formula  symmetry  method  conventional cell volume (Z = 4) [Å³]
SiC (silicon carbide)  Pmma, #51  non-SCC DFTB (tight binding)  89.55